Crystal; Symmetry; Theory; Remark; Mixing enthalpy with respect to P4/mmm Co2ZnGe and P4/mmm Co2LiGe [meV atom⁻¹]
Co4Ge2LiZn; P4/mmm; HSEsol; doubtful: it includes the strain energy of another functional's geometry; -57.86